First-principles data

* Pb0.489Mg0.511Se (space group Fm-3m), random solid solution: r2SCAN+rVV10 alloy mixing energy E_mix 63.1 meV/atom, enthalpic interaction parameter 0.505 eV per shared site, ρ 6.47 g cm⁻³, unit-cell volume increase over the Vegard value 2.0 %
* TiHfCuSn (25% Ti) (space group P63mc), random solid solution: DFT (r2SCAN) alloy mixing energy E_mix 2.3 meV/atom, enthalpic interaction parameter 0.037 eV per shared site, total spin moment per atom 0.00 μB/atom, ρ 10.08 g cm⁻³, unit-cell volume increase over the Vegard value 0.4 %
* LaLu0.5Rh0.5O3 (space group Pnma), random alloy: DFT (r2SCAN) alloy mixing energy E_mix 15.9 meV/atom, enthalpic interaction parameter 0.318 eV per shared site, ρ 8.00 g cm⁻³, unit-cell volume increase over the Vegard value -0.2 %
* Cr3.75Ta1.25Si3 (space group I4/mcm), random solid solution: DFT (r2SCAN) alloy mixing energy E_mix 49.1 meV/atom, enthalpic interaction parameter 0.419 eV per shared site, ρ 7.84 g cm⁻³, unit-cell volume increase over the Vegard value 2.6 %
* Ba2Sn0.5Zr0.5O4 (space group I4/mmm), random solid solution: DFT (r2SCAN) alloy mixing energy E_mix -3.6 meV/atom, enthalpic interaction parameter -0.101 eV per shared site, ρ 6.31 g cm⁻³, unit-cell volume increase over the Vegard value -0.1 %
* YCr0.75P0.25O4 (space group I4122), random solid solution: r2SCAN+U alloy mixing energy E_mix 3.3 meV/atom, enthalpic interaction parameter 0.107 eV per shared site, total spin moment per atom 0.12 μB/atom, ρ 4.29 g cm⁻³, unit-cell volume increase over the Vegard value 0.1 %
* CuIn0.125B0.875S2 (space group I-42d), random solid solution: DFT (r2SCAN) alloy mixing energy E_mix 37.8 meV/atom, enthalpic interaction parameter 1.381 eV per shared site, ρ 4.23 g cm⁻³, unit-cell volume increase over the Vegard value 0.1 %
* Pb0.756Zn0.244Se (space group Fm-3m), random solid solution: r2SCAN+rVV10 (remark: The cell didn't keep the structure that is given, since its atoms moved up to 1.0 Å from their sites, so its values are those of a distorted form) alloy mixing energy E_mix 25.9 meV/atom, enthalpic interaction parameter 0.280 eV per shared site, ρ 7.59 g cm⁻³, unit-cell volume increase over the Vegard value 5.5 %
* Mg(V0.75Cr0.25)2O4 (space group I41/a), random solid solution: r2SCAN+U alloy mixing energy E_mix 3.8 meV/atom, enthalpic interaction parameter 0.071 eV per shared site, ρ 4.26 g cm⁻³, unit-cell volume increase over the Vegard value 0.1 %
* Zn2VPO7 (space group C2/m), random solid solution: DFT (r2SCAN) alloy mixing energy E_mix -4.9 meV/atom, enthalpic interaction parameter -0.107 eV per shared site, ρ 4.17 g cm⁻³, unit-cell volume increase over the Vegard value 2.9 %
* SnTe0.233As0.767 (space group Fm-3m), random solid solution: r2SCAN+rVV10 (remark: The cell didn't keep the structure that is given, since the atoms of one kind of site moved 0.17 Å together and it was strained by 5%, so its values are those of a distorted form) alloy mixing energy E_mix 30.8 meV/atom, enthalpic interaction parameter 0.345 eV per shared site, ρ 6.59 g cm⁻³, unit-cell volume increase over the Vegard value 3.3 %
* Sc0.5Zr0.5Si (space group Cmcm), random solid solution: DFT (r2SCAN) alloy mixing energy E_mix 8.0 meV/atom, enthalpic interaction parameter 0.064 eV per shared site, ρ 4.48 g cm⁻³, unit-cell volume increase over the Vegard value -0.2 %
* Zn(V0.75Al0.25)2O4 (space group I41/a), random solid solution: r2SCAN+U alloy mixing energy E_mix 10.5 meV/atom, enthalpic interaction parameter 0.197 eV per shared site, ρ 5.03 g cm⁻³
* Gd0.125Ca0.875TiO3 (space group Pnma), random alloy: r2SCAN+U alloy mixing energy E_mix -3.9 meV/atom, enthalpic interaction parameter -0.180 eV per shared site, total spin moment per atom 0.15 μB/atom, ρ 4.45 g cm⁻³, unit-cell volume increase over the Vegard value -0.2 %
* Ag0.875Cu0.125InSe2 (space group I-42d), random solid solution: r2SCAN+rVV10 alloy mixing energy E_mix 2.6 meV/atom, enthalpic interaction parameter 0.094 eV per shared site, ρ 5.74 g cm⁻³, unit-cell volume increase over the Vegard value -0.1 %
* Ga0.867Au0.133Sb (space group F-43m), random solid solution: r2SCAN+rVV10 alloy mixing energy E_mix 17.9 meV/atom, enthalpic interaction parameter 0.310 eV per shared site, ρ 6.08 g cm⁻³, unit-cell volume increase over the Vegard value 0.0 %